First-principles data

Within PET-OMat-S (machine-learned potential), rhombohedral ordered Sn0.2Si0.8C [#160] is found to have a bulk modulus K of 179 GPa. Within r²SCAN+rVV10, TaTe4I [P-1] is found to have a heat of formation of -0.32 eV/atom. tetragonal Mg2BaGe2 [#139] (with the lattice vectors of BaMg2Au2) was studied in HSE06, where its DOS within ~0.2 eV of EF equals 0.487 states/eV per atom. Within PBEsol, Ta5C3P2 [R-3m] is found to have a DOS within ~0.2 eV of EF of 0.268 states/eV per atom. orthorhombic AlCuW [#74] was studied in MACE-MPA-0 (machine-learned potential), where its GH equals 94.00 GPa, its Young's modulus (Voigt–Reuss–Hill average) equals 246.3 GPa, its VRH Poisson's ratio equals 0.310, its longitudinal sound speed in the polycrystalline material equals 5.525 km s⁻¹, its polycrystalline transverse sound velocity equals 2.898 km s⁻¹ and its elastic-constant Debye temperature TD equals 404.6 K. tetragonal ordered FeTe0.5Se0.5 [#99] was studied in HSE06, where its calculated min. direct gap equals 1.05 eV. Within r²SCAN + SOC, p-type carriers in orthorhombic Ta2CaLi2O7 [#63] (remark: The holes are so heavy that they may hop rather than move in bands, which the calculation assumes) is found to have a thermopower at 900 K for a doping level of 1e+18 cm⁻³ of 885 μV/K, a thermopower at 900 K for a doping level of 1e+19 cm⁻³ of 687 μV/K, a thermopower at 900 K for a doping level of 1e+20 cm⁻³ of 489 μV/K and a thermopower at 900 K for a doping level of 1e+21 cm⁻³ of 292 μV/K. Within r2SCAN, TmCu4Ag [F-43m] (remark: metallic, and in good metals electrons carry most of the heat) is found to have a B/G of 2.77, a longitudinal speed of sound of 4.26 km s⁻¹, a transverse sound velocity of 2.10 km s⁻¹, a mean sound velocity vm of 2.36 km s⁻¹, a Debye temp. of 288 K and a glass limit of κ_lat of 0.79 W m⁻¹ K⁻¹. Within r2SCAN, V6WSn [Pm-3] is found to have a resistivity ρ at 300 K of 70.3 micro-ohm cm. Within BLYP, tetragonal RuZr2Ta2 [#139] is found to have a DOS within ~0.2 eV of EF of 1.159 states/eV per atom. Li on Cd's site in CdAlAsSe [R3m] was studied in r²SCAN+rVV10 with HSE06 band edges (remark: further charges may be stable), where its ZPL of the conduction-band-to-defect transition (initial charge state 0) equals 1.55 eV, its Franck–Condon shift for electron capture at charge 0 equals 0.55 eV, its mean phonon energy of the q → q − 1 electron-capture transition with q = 0 equals 29 meV, its Huang–Rhys factor (lower bound) for electron capture in the 0 charge state equals 19.1, its classical barrier for nonradiative electron capture in the 0 charge state equals 0.44 eV and its free-to-bound emission peak (radiative electron capture, initial q = 0) equals 0.99 eV. Within r2SCAN, Ba4Ir3O10 [Cmce] is found to have a total spin moment (SOC included) of 0.52 μB per formula unit.